{"formula": "rhombohedral V3C2", "sg": "#167", "case": "dilute Cu solute", "xc": "GGA-PBEsol", "Cu solution enthalpy [eV]": 2.74, "solution energy of Cu referenced to its chemical potential at saturation [eV]": 2.74, "ΔV_rel(Cu) [Å3]": 0.4, "excess of the dissolution enthalpy at saturation over its element-referenced value [eV]": 0.00}
{"formula": "Co2N", "sg": "Pnnm", "case": "dilute Cu solute", "xc": "r²SCAN", "Cu solution enthalpy [eV]": 0.52, "solution energy of Cu referenced to its chemical potential at saturation [eV]": 0.52, "ΔV_rel(Cu) [Å3]": 1.6, "excess of the dissolution enthalpy at saturation over its element-referenced value [eV]": 0.00}
{"formula": "trigonal Hf2Zr3N4", "sg": "#164", "case": "dilute Cu solute", "xc": "r²SCAN", "Cu solution enthalpy [eV]": 1.87, "solution energy of Cu referenced to its chemical potential at saturation [eV]": 2.32, "ΔV_rel(Cu) [Å3]": 10.2, "excess of the dissolution enthalpy at saturation over its element-referenced value [eV]": 0.45}
{"formula": "tetragonal HfTa2B2", "sg": "#136", "case": "dilute Cu solute", "xc": "r²SCAN", "Cu solution enthalpy [eV]": 0.34, "solution energy of Cu referenced to its chemical potential at saturation [eV]": 0.80, "ΔV_rel(Cu) [Å3]": -4.9, "excess of the dissolution enthalpy at saturation over its element-referenced value [eV]": 0.46}